First-principles data

Compound  Space group  Method  Result
zinc blende BeS  F-43m  DFT (r2SCAN)  cell volume (Z = 4) 115.4 Å³
Zn4Al3GaAs4O4  P1  hybrid DFT (HSE06)  cell volume 265.3 Å³; number of formula units Z 1
ZnInGaSe2Te2  C2  DFT (r2SCAN)  cell volume (Z = 2) 410.0 Å³
LiHB2O4  P21  DFT (r2SCAN)  cell volume 112.8 Å³; number of formula units Z 2
Pb2SnTiO6  P4/mmm  SevenNet-0 (machine-learned potential)  cell volume (Z = 1) 133.1 Å³
NaCaNi2N2  P-4m2  DFT (r2SCAN)  cell volume (Z = 1) 86.28 Å³
Cu8Sn3AsS12  P1  B3LYP  cell volume (Z = 1) 511.4 Å³
Bi2WO6  Aea2  DFT (PBEsol)  cell volume (Z = 4) 495.4 Å³
Y4Fe4Al  C2/m  DFT (r2SCAN)  cell volume (18 atoms) 377.5 Å³; volume per atom 20.97 Å³
NaCu4Se3  P4/mmm  DFT (PBEsol)  cell volume (8 atoms) 141.8 Å³; volume per atom 17.72 Å³
Cd8S6TeSe  Pm  r2SCAN+D3(BJ)-ATM  cell volume 425.0 Å³; number of atoms in the cell 16; volume per atom 26.57 Å³
AgInGa4Te2S2Se4  P2  optB88-vdW  cell volume (Z = 1) 374.0 Å³